Simulation summary

Compound  Space group  System  Theory  Remark  Result
Sn₂Ir₂La  #139  -  r²SCAN  -  nearest neighbours (Ir–Ir) 2.50 Å; nearest neighbours (Ir–Sn) 2.70 Å; nearest neighbours (La–Ir) 3.41 Å
LiSbS2  C2/m  (001) surface  r2SCAN+D4  -  surface ionization energy 5.65 eV
CH3Cl  Cmc21  -  r2SCAN+rVV10  -  electron mass (along b) 0.72 m_e; electron mass (along c) 1.1 m_e; electron mass (along a) 1.1 m_e
Sn₃InMg₄Sr₂  #115  -  r²SCAN  -  mean interband ε2 from 800 to 2500 nm 11
ordered Ga₁.₅Al₀.₅O₃  #148  -  r²SCAN  -  highest mode slope 4.2 cm-1/GPa; highest mode Gruneisen parameter 1.35; least Gruneisen parameter of modes from 50 cm-1 0.93; bulk modulus 240 GPa
Ga₁₅.₄In₁₃.₇Zn₁₃.₇O₅₇.₃ glass  -  -  r2SCAN+rVV10  a learned potential made the glass; this method failed its lab check; its conductivities tend to be low  Allen-Feldman thermal conductivity (100 K) 0.448 W/(m K); Allen-Feldman thermal conductivity (150 K) 0.581 W/(m K); Allen-Feldman thermal conductivity (200 K) 0.669 W/(m K); Allen-Feldman thermal conductivity (250 K) 0.729 W/(m K); Allen-Feldman thermal conductivity (400 K) 0.820 W/(m K); Allen-Feldman thermal conductivity (500 K) 0.847 W/(m K)
Nb6RhPd  Pm-3  -  r²SCAN  -  wavelength (dip in reflectance) 600 nm; reflectance (dip in reflectance) 65 %
RbBa3O2  P21/m  -  r²SCAN  -  volume 53.8 Å³ per atom